DFT results

La3Ru2Cu in Pnma, No. 62; r²SCAN; cell volume: 554.4 Å³; number of formula units Z: 4
Sr2VWO6 in C2/m, No. 12; r2SCAN+U; cell volume: 246.4 Å³; number of atoms in the cell: 20; volume per atom: 12.32 Å³